According to r2SCAN+D3(BJ), BiScO2I2 in No. 99 has a formation energy of -2.03 eV per atom. According to DFT (r2SCAN), NbInCoS3 in No. 11 has a magnitude of the In quadrupole coupling constant of 90.0 MHz, a highest nuclear quadrupole resonance frequency of indium of 13.9 MHz, an electric field gradient Vzz at Nb of -5.56 ×10²¹ V/m², an asymmetry parameter of the electric field gradient at Nb of 0.42, a magnitude of the Nb quadrupole coupling constant of 43.0 MHz and a highest nuclear quadrupole resonance frequency of niobium of 7.07 MHz.